DFT results

With r²SCAN, we obtain for CuVO<sub>3</sub> (space group R-3c) a density of 5.65 g/cm³, a cohesive energy of 5.21 eV/atom and a states at Fermi level of 0.356 per eV per atom.
Calculations on B20 iron germanide with r²SCAN yield a density of 8.10 g/cm³, an energy above competing phases of 164 meV/atom, a cohesive energy of 4.16 eV/atom and a states at Fermi level of 0.30 per eV per atom.
With r2SCAN+U, we obtain for iron(III) antimonate (FeSbO<sub>4</sub>) (space group I4<sub>1</sub>md) a density of 6.03 g/cm³ and an energy above competing phases of -80 meV/atom. As measured, FeSbO4 (rutile, P42/mnm) has a density of 6 g/cm³ (powder).
Calculations on Tl2CuVTe4 (space group Fddd) with r2SCAN+rVV10 yield a density of 6.79 g/cm³, an energy above competing phases of 83 meV/atom and a cohesive energy of 3.23 eV/atom.
Calculations on Ba<sub>2</sub>InSb<sub>2</sub>F (space group P4<sub>2</sub>/mcm) with r2SCAN+rVV10 yield a density of 5.55 g/cm³, an energy above competing phases of 15 meV/atom and a cohesive energy of 4.01 eV/atom.
With r2SCAN+U, we obtain for YbCu<sub>2</sub>Mo<sub>3</sub>O<sub>12</sub> (space group P2<sub>1</sub>/m) a density of 5.34 g/cm³.
With r2SCAN+U, we obtain for germania (GeO<sub>2</sub>) (space group P-31m) a density of 6.34 g/cm³ and an energy above competing phases of 125 meV/atom. Experiment gives GeO2 (tetragonal, P42/mnm) a density of 6.24 g/cm³.
With r²SCAN, we obtain for CaY<sub>2</sub>Pd (space group Cmcm) a density of 4.62 g/cm³.
With r²SCAN, we obtain for Ca5Al5Sn (space group P-6m2) a density of 2.71 g/cm³, an energy above competing phases of 26 meV/atom, a cohesive energy of 3.31 eV/atom and a states at Fermi level of 0.37 per eV per atom.
Calculations on non-crystalline Hf<sub>0.59</sub>Al<sub>0.41</sub>O<sub>1.795</sub> with r2SCAN+rVV10 (remark: a learned potential made the glass) yield a density of 7.548 g/cm³, a Young's modulus of 152.916 GPa, a mean coordination of the cations of 5.804, a mean bond length of 2.014 Å and a formation energy of -3.530 eV/atom.
With r2SCAN+rVV10, we obtain for non-crystalline SiCaYO<sub>x</sub>N<sub>y</sub> (Si:Ca:Y = 66:21:13, O:N = 71:29) (remark: a learned potential made the glass) a density of 3.13 g/cm³.
With r²SCAN, we obtain for FeCo3Ge (space group P213) a density of 8.60 g/cm³, an energy above competing phases of 245 meV/atom, a cohesive energy of 4.46 eV/atom and a states at Fermi level of 0.74 per eV per atom.